Calculated properties

At the r2SCAN level, rhombohedral K₃Li₃P₂ (space group R-3m, rhombohedral) (temperature: 500, phases: crystal) shows a V_cryst (AIMD, 500 K) of 28.18 Å^3/atom.